{"compound": "yttrium aluminum selenide YAlSe3", "space_group": "No. 160", "system": "bands: hse06, direction: fastest, kelvin: 300, field: 100, length: 50", "method": "ensemble Monte Carlo (on r2SCAN's valleys corrected by HSE06)", "electron mobility along the field by Monte Carlo [cm²/(V s)]": 360}